Simulation summary

Compound  Symmetry  Method  Remark  Result
SrAl2PtPb  Fmm2, no. 42  DFT-PBEsol  -  unit cell volume (20 atoms) 451.0 Å³
In2ClBr  Amm2, no. 38  DFT-PBEsol  -  volume of the conventional unit cell 231.9 Å³; number of formula units Z 2
K2SBr3Cl3  Fmm2, no. 42  SevenNet-0 (machine-learned potential)  doubtful: it relaxed to a cell whose proportions differ from the given one's by over 8%  unit cell volume 1088 Å³; number of formula units Z 4
Mg2ZnS3  Cc, no. 9  DFT-r2SCAN  -  volume of the unit cell (Z = 4) 518.9 Å³
Cs5RbCl6  P-3m1  PBE+D3(BJ)  -  volume of the unit cell (Z = 1) 499.1 Å³; volume per atom 41.59 Å³
palmierite-type Ba3Nb2O8  R-3m  MACE-MPA-0 (machine-learned potential)  -  conventional cell volume (hexagonal axes) 716.3 Å³; number of formula units Z 3; volume per atom 18.37 Å³
WC-type MoP  -  r²SCAN+rVV10  -  unit cell volume 28.66 Å³; number of atoms in the cell 2
Ti2NbO5  Pca21, no. 29  r²SCAN+U  -  unit-cell volume (Z = 4) 362.9 Å³; volume per atom 11.34 Å³